First-principles data

We ran DFT (r2SCAN) on intermetallic Pt4Ga3Al (space group R3) and found that its volume-specific absorption cross-section σ_abs/V of a small sphere in H₂O (400–700 nm) is 12 μm²/μm³ and its volume-specific absorption cross-section σ_abs/V of a small sphere in H₂O (700–1350 nm) is 3.6 μm²/μm³.
When a (01-12)-oriented La3Sb2S surface (space group P-3m1) is calculated with r²SCAN+rVV10, the E_surf is 0.68 J/m².
When the potassium yttrium mercury chloride KYHgCl6 (space group P-31c) is calculated with r²SCAN+rVV10, the formation energy relative to the convex hull is 42 meV atom⁻¹, the cohesive energy (E_coh) is 3.53 eV/atom, the ρ_calc is 3.33 g cm⁻³ and the spin-orbit-corrected formation energy per atom is -1.980 eV/atom.
When Ti2Ge3C5 (space group P3m1) is calculated with DFT (r2SCAN) (remark: without LO-TO splitting), the highest Γ-point phonon frequency is 759 1/cm.
We ran r²SCAN+rVV10 shifted to the HSE06 gap on the thallium indium neptunium chloride TlInNpCl6 (space group P42nm) and found that its theoretical onset–gap separation (E_onset − E_gap) is 0.06 eV, its lowest photon energy with direct absorption coefficient α_dir ≥ 10 μm⁻¹ is 2.61 eV, its direct absorption coefficient at 589 nm is 0.00 per μm and its ideal solar cell efficiency η (thickness L = 0.5 μm, direct absorption) is 16.3 %.
When BiMg2O2(PO4) (space group Cmcm) is calculated with hybrid DFT (HSE06), the theoretical band gap is 5.08 eV.
We ran r²SCAN+rVV10 on the strontium tin phosphide Sr7SnP6 (space group Ibam) and found that its 5s orbital population per Sn atom (occupied states) is 1.2, its occupied Sn 5s band center relative to the valence band maximum is -8.14 eV, its 5p orbital population per Sn atom (occupied states) is 2.4, its 3p orbital population per P atom (occupied states) is 4.7 and its occupied P 3p band center relative to the valence band maximum is -1.08 eV.
We ran hybrid DFT (HSE06) on V_Zn-mediated Sn_Zn diffusion in zinc oxide ZnO (neutral) and found that its migration barrier within the (0 0 1) plane is 1.38 eV and its highest transition state energy for dopant hopping is 1.25 eV.
When the barium plutonium oxide Ba4Pu3O10 (space group C2/m) is calculated with r²SCAN+U, the magnitude of the Pu spin magnetic moment with spin-orbit coupling is 3.37 μ_B.
We ran r²SCAN+rVV10 on the strontium lutetium hafnium sulfide SrLu2HfS6 (space group C2/m) and found that its volume per atom is 24.2 Å3/atom.
When Hf0.74Y0.15Si0.11Ox glass is calculated with r²SCAN+rVV10 (remark: a learned potential made the glass; this method failed its lab check; its conductivities tend to be low), the κ_AF at room temperature is 0.790 W/m-K and the coefficient of thermal diffusivity at room temperature is 0.323 mm²/s.
When the platinum copper silicide Pt4Cu3Si (space group I4/mmm) is calculated with DFT (r2SCAN), the width of the hyperbolic region is 0.00 eV and the average imaginary part of the interband relative permittivity (800–2500 nm) is 21.
We ran r²SCAN+rVV10 on amorphous In83W17 oxide (remark: a learned potential made the glass; this method failed its lab check; its conductivities tend to be low) and found that its Allen-Feldman thermal conductivity at 600 K is 0.805 W/m-K.
When InGa3AlSb5 (space group Cm) (-1.5% uniaxial strain along [1-100]) is calculated with DFT-PBEsol, the theoretical band gap is 0.00 eV.
We ran RPA@r²SCAN on intermetallic Sr2BaAl (space group P4mm) (remark: doubtful: it includes the strain energy of another functional's geometry) and found that its E_f is -0.07 eV/atom.
When Tl6IBr5 (space group C2/m) is calculated with r²SCAN+rVV10, the electron DOS mass m_de is 0.65 m₀, the effective density of states at the conduction band edge at room temperature is 1.3e+19 cm^-3, the energy distance from the lowest conduction band to the next is 0.82 eV, the hole eff. mass is 0.43 m₀, the m*_DOS,h is 0.99 m₀ and the valence band effective density of states N_v at room temperature is 2.5e+19 cm^-3.
When the ruthenium oxide RuO4 (space group C2/c) (6 GPa) is calculated with HSE06+BSE, the first bright exciton energy E_X is 2.947 eV.
We ran DFT (r2SCAN) on a (0001)-oriented AlZr3C2 MAX phase surface (space group P63/mmc) (outermost layer Zr, subsurface C) and found that its vacuum work function is 4.54 eV.
We ran DFT (LDA) on Al7Cu2Ni3PtCo (space group Amm2) (remark: doubtful: the smearing may have much effect on the result) and found that its net spin moment is 0.00 μ_B/atom.
We ran r²SCAN+rVV10 on MgSb2F8 (space group C2/m) and found that its Mg–F nearest-neighbor distance is 1.90 Å and its Sb–F nearest-neighbor distance is 2.03 Å.
When a (100) slab of zirconium palladium antimonide Zr2PdSb3 (space group P-4m2) (outermost layer half a layer of ZrSb2, subsurface ZrPdSb) is calculated with DFT (r2SCAN), the tensile surface stress τ averaged over in-plane directions is 1.4 N/m.
When Ti4ZnAl11 (space group P4mm) is calculated with DFT (r2SCAN), the ε″ (interband, 3 eV) is 16 and the ε″ (interband, 5 eV) is 17.
We ran DFT (r2SCAN) on the lithium scandium tantalum nitride LiSc2TaN4 (space group Fmm2) and found that its formation energy relative to the convex hull is 7 meV atom⁻¹, its cohesive energy (E_coh) is 6.31 eV/atom, its ρ_calc is 6.39 g cm⁻³ and its spin-orbit-corrected formation energy per atom is -1.719 eV/atom.
When the barium germanide BaGe2 (space group Pnma) is calculated with DFT (r2SCAN), the ρ_calc is 5.00 g cm⁻³, the formation energy with respect to competing phases is -60 meV atom⁻¹ and the cohesive energy (E_coh) is 3.89 eV/atom. In experiments on BaGe2 (Pnma), the density is 5.14 g/cm³ (orthorhombic BaSi2 type).
We ran PET-OMAD-S (machine-learned potential) on the rubidium potassium cadmium arsenide RbKCd2As2 (space group P-3m1) (in the RbKCd2P2 lattice) (remark: without LO-TO splitting) and found that its highest Γ-point phonon frequency is 233 1/cm.
We ran r²SCAN+U fit to orders, Monte Carlo on the manganese oxide Mn5O8 (space group R-3) (transition: Curie) and found that its Curie temperature from exchange parameters fitted to energies of magnetic configurations is 286 K.
When Rb3HTe2O8 (space group C2/m) is calculated with DFT (r2SCAN), the formation energy relative to the convex hull is 57 meV atom⁻¹, the cohesive energy (E_coh) is 3.63 eV/atom, the ρ_calc is 4.03 g cm⁻³ and the spin-orbit-corrected formation energy per atom is -1.345 eV/atom.
When Sr2Si2Se5 (space group P21/c) is calculated with r²SCAN+rVV10 shifted to the HSE06 gap, the lowest photon energy with direct absorption coefficient α_dir ≥ 1 μm⁻¹ is 3.04 eV, the theoretical onset–gap separation (E_onset − E_gap) is 0.20 eV, the lowest photon energy with direct absorption coefficient α_dir ≥ 10 μm⁻¹ is 3.45 eV, the direct absorption coefficient at 589 nm is 0.00 per μm and the ideal solar cell efficiency η (thickness L = 0.5 μm, direct absorption) is 3.7 %.
When a (100)-oriented intermetallic Fe7Sn8 surface (space group P2/m) (outermost layer Sn, subsurface Fe and, on the other side, outermost layer Fe, subsurface Sn) is calculated with DFT (r2SCAN), the average surface energy is 0.94 J/m² and the mean direction-averaged surface stress (tensile positive) is 1.0 N/m.
We ran DFT (r2SCAN) on the calcium nickel iridium boride Ca3Ni6IrB2 (space group R-3m) and found that its E_f is -0.38 eV/atom.
We ran DFT (r2SCAN) on FeIrCuGa (space group F-43m) and found that its μ_Fe is 3.07 μ_B and its μ_Ir is 0.27 μ_B.
When orthorhombic SiSe2 (110) deposited on cubic KNiF3 (100) is calculated with r²SCAN+rVV10 with HSE06 band edges, the valence band step from KNiF3 to SiSe2 is 1.29 eV and the conduction band step from KNiF3 to SiSe2 is -2.30 eV.